Within r2SCAN + SOC, W₂MoSe₄S₂ (P3m1, #156) is found to have an energy separation of the spin-split conduction bands of 18 meV.